DFT results

Compound; Symmetry; Method; Result
rhombohedral Mg₂Pb₅Se₂Te₅; R3m; r2SCAN; "unit cell volume (hexagonal axes) 1669 Å³; number of formula units Z 3"
orthorhombic Rb₂MoSe₄; Pnma; HSEsol; "volume of the unit cell 912.0 Å³; number of atoms in the cell 28"
hexagonal Hf₂Mn₃Ge; P6₃/mmc; r2SCAN; "unit-cell volume 193.1 Å³; number of atoms in the cell 12"
orthorhombic Pb₃HgS₄; Pmm2; PBEsol; "unit cell volume 198.2 Å³; number of atoms in the cell 8; volume per atom 24.78 Å³"